Formula & Symmetry & Method & Result \\
\hline
K22Ga6Te7 & Fm-3m & r2SCAN meta-GGA & volume of the unit cell (140 atoms) 5642 Å³; volume per atom 40.30 Å³ \\
ScPd₂Cd & #225 & MS2 & volume of the unit cell 272.1 Å³; number of atoms in the cell 16 \\